Computed values

| Compound | Symmetry | Case | Method | Result |
|---|---|---|---|---|
| BiCoTi | F-43m | - | r2SCAN meta-GGA | theoretical least direct gap 1.75 eV |
| F<sub>9</sub>PdTl<sub>3</sub>Zn<sub>2</sub> | P-3m1 | - | r²SCAN shifted to the HSE06 gap | refractive index at long wavelengths 1.83; electronic permittivity 3.35; refractive index at 589 nm 1.87; birefringence at long wavelengths 0.011; birefringence at 589 nm 0.018; Abbe number 28 |
| Ba<sub>4</sub>La<sub>3</sub>Te<sub>8</sub>Y | R-3m | - | r²SCAN+rVV10 | mean Bader charge (Ba) 1.28 e; mean Bader charge (La) 1.59 e; mean Bader charge (Y) 1.76 e; mean Bader charge (Te) -1.46 e |
| Al<sub>6</sub>Co<sub>5</sub>Pd | Cmmm | +1% axial strain in the [010] direction | DFT (PBEsol) | net magnetic moment 0.1 μB/atom |